Within SevenNet-0 (machine-learned potential), cubic Ag3FO4S [P-43m] is found to have a cell volume of 132.3 Å³ and a number of formula units Z of 1.
AlBP2 [R3m] was studied in PBE, where its cell volume (hexagonal axes, Z = 3) equals 194.7 Å³.